Calculated properties

Within r²SCAN, interstitial N in monoclinic Ti5VC6 in C2/m is found to have a change in total magnetic moment of the cell on adding one N atom of 0.00 μB.